First-principles data

## Li2BeSiO4 (C2221), (110) surface
HSE06, as a correction to r2SCAN+rVV10 results
surface HSE06-calculated ionization energy (IE): 7.78 eV
surface hybrid-functional (HSE06) electron affinity at the most stable facet: 0.05 eV

## RbNaTeO3 (P21/c), (011) surface, against: Si
HSE06, as a correction to r2SCAN+rVV10 results
surface HSE06-calculated ionization energy (IE): 5.48 eV
surface electron affinity (EA) from the HSE06 hybrid functional: 0.64 eV

## ordered Ga0.25Al0.75P (P2_1/c), (100)-oriented surface, against: water
HSE06, as a correction to r2SCAN+rVV10 results
surface HSE06-calculated ionization energy (IE): 5.97 eV
surface electron affinity (EA) from the HSE06 hybrid functional: 3.38 eV

## ordered BeTe0.5Se0.5 (I-42d), (110)-oriented surface
HSE06, as a correction to r2SCAN+rVV10 results
surface HSE06-calculated ionization energy (IE): 5.98 eV
surface electron affinity (EA) from the HSE06 hybrid functional: 3.04 eV